Simulation summary

According to r2SCAN with HSE06 band edges, N on O's site in ZnAl10O16 (space group R3m) (site 9b at 0.15 0.85 0.27, in the growth that favours it most) (remark: further charges may be stable) has a formation energy with Fermi level in mid gap of 1.54 eV.
At the HSE06 level, CsRbCuF4 (space group Cmcm) shows a calculated least direct gap of 3.72 eV.
At the r2SCAN+rVV10 level, Ba5SrSb4 (space group C2/m) shows a plasma frequency of 0.31 eV, a rms Fermi velocity of 2.06 ×10⁵ m/s, a lowest plasma frequency of 0.21 eV, a highest plasma frequency of 0.42 eV and a resistivity times mean free path along best axis of 682 ×10⁻¹⁶ Ω m².
According to HSE06, the O self-interstitial in Na3SbO3 (space group I-43m) has a transition level above valence band (0/-1) of 2.35 eV, a transition level below conduction band (0/-1) of 1.73 eV, a transition level above valence band (-1/-2) of 3.05 eV and a transition level below conduction band (-1/-2) of 1.03 eV.
According to N12, LuNbO4 (space group I4_1/amd) has an onset of strong absorption (10 per μm) of 5.001 eV, a reflectance at 589 nm of 13.57 %, a refractive index at 589 nm of 2.166, an extinction coefficient at 589 nm of 0.000, a refractive index at 193 nm of 2.540 and an extinction coefficient at 193 nm of 1.178.
According to r2SCAN+rVV10, FrV5Te8 (space group C2/m) has a plasma frequency of 0.83 eV, a rms Fermi velocity of 1.25 ×10⁵ m/s, a resistivity times mean free path of 104 ×10⁻¹⁶ Ω m², a lowest plasma frequency of 0.72 eV, a highest plasma frequency of 0.90 eV and a resistivity times mean free path along best axis of 93.5 ×10⁻¹⁶ Ω m².
According to PET-OMAD-S (machine-learned potential), MgSbTe2Cl (space group C2/m) has a lowest optical phonon at the zone centre (negative if imaginary) of 39.70 cm⁻¹.
At the r2SCAN+rVV10 level, SnPt2SSe5 (space group P3m1) shows a calculated smallest direct gap of 0.970 eV.